First-principles data

r²SCAN+rVV10 predicts that C13H5Cl4N2S [P-1] has a n(S 3p) per atom summed over filled states of 3.3, an occupied S 3p band center relative to the valence band maximum of -4.84 eV, a n(Cl 3p) per atom summed over filled states of 5.0 and an occupied Cl 3p band center relative to the valence band maximum of -4.43 eV. DFT (r2SCAN) predicts that Ruddlesden–Popper Ti2Sr3O7 [I4/mmm] has an energy above the ground-state hull of 0.0 meV/atom, an energy of cohesion of 6.28 eV/atom and a crystallographic density Dx of 5.05 g/cc. DFT (r2SCAN) predicts that Hf4C2BiAs [P-6m2] has a zz component of the C electric-field-gradient tensor in its principal axis system of 0.15 ×10²¹ V/m², an electric field gradient asymmetry η at the carbon nucleus of 0.00, a zz component of the Bi electric-field-gradient tensor in its principal axis system of -49.7 ×10²¹ V/m², an electric field gradient asymmetry η at the bismuth nucleus of 0.00, a magnitude of the Bi quadrupole coupling constant of 508 MHz and a highest zero-field quadrupole resonance frequency of the Bi nuclei of 84.6 MHz. DD-RSH-CAM with spin-orbit coupling predicts that the strontium oxide SrO2 [P1] has a computed smallest vertical gap relative to the band gap Eg, both from DD-RSH-CAM of 0.14 eV. DFT (r2SCAN) gives LiDyO2 [P21/c] a CBM effective mass of 0.47 m0. DFT (r2SCAN) predicts that Mg2BO3F [Pnma] has a shortest B–O distance of 1.35 Å, a shortest Mg–O distance of 2.00 Å and a shortest Mg–F distance of 2.06 Å. r²SCAN + SOC gives electrons in AuSbO3 [C2/m] (remark: The undoped crystal's own electrons and holes change the coefficient by 10 μV/K or more up to 10²⁰ per cm³ at 300 K, up to 10²⁰ at 600 K and up to 10²⁰ at 900 K, and the second set's often at heavier doping and lower temperature too. Those values hang on the overlap, and on giving electrons and holes the same relaxation time. r2SCAN can close a real gap. HSE06 gives these bands a gap of 0.44 eV) a thermoelectric power (TEP) at 300 K with doping of 1e+18 per cubic centimetre of -14 μV K⁻¹, a thermoelectric power (TEP) at 300 K with doping of 1e+19 per cubic centimetre of -26 μV K⁻¹, a thermoelectric power (TEP) at 300 K with doping of 1e+20 per cubic centimetre of -78 μV K⁻¹ and a thermoelectric power (TEP) at 300 K with doping of 1e+21 per cubic centimetre of -16 μV K⁻¹. r²SCAN+U gives RbCaUBr6 [P-31c] a net spin moment of 0.33 μB per atom. r²SCAN + SOC gives Cs2Sr2AsP [P4mm] a bandgap (r2SCAN, SOC included) of 1.63 eV. DFT (r2SCAN) predicts that the Co-Al compound Co7Al [Fm-3m] ([001] axis strained uniaxially by +0.75%) has an average volume per atom of 11.1 Å³ per atom. hybrid DFT (HSE06) predicts that the Nb-Mo-Pd compound NbMoPd [P4/nmm] ((001) biaxial strain, ε = -2%) has an average volume per atom of 15.8 Å³ per atom. DFT (r2SCAN) predicts that TiVMo4 [C2/m] has a hyperbolic bandwidth of 0.00 eV and an absorptive part ε2 of the interband dielectric function averaged from 800 to 2500 nm of 47.